DFT results

HSE06 hybrid DFT run on Li2AgI3 (Cmc21) finished: calculated band gap = 3.69 eV
HSE06 hybrid DFT run on glaserite-type V₂ScK₃O₈ finished: calculated band gap = 4.71 eV
evGW0@PBEsol run on orthorhombic Al₂In₂PSb₃ (Cmm2, no. 35) finished: calculated band gap = 0.73 eV
HSE06 hybrid DFT run on triclinic C₂₀H₆F₈N₆O₆ (P1̄, no. 2) finished: calculated band gap = 5.23 eV
HSE06 hybrid DFT run on orthorhombic CoFr₂Se₂ (Ibam, no. 72) finished: calculated band gap = 2.79 eV
HSE06 hybrid DFT run on monoclinic ScCu₂Te₃ (P2₁/m, no. 11) finished: calculated band gap = 0.00 eV
HSE06 hybrid DFT run on orthorhombic GdO(NO₃) (gadolinium oxynitrate) (Aem2, no. 39) finished: calculated band gap = 4.71 eV
MS-B86bl run on trigonal Ga₂ZnY₃(101̄0) slab (P3̄m1, no. 164), d_slab = 12.9 Å finished: calculated band gap = 0.00 eV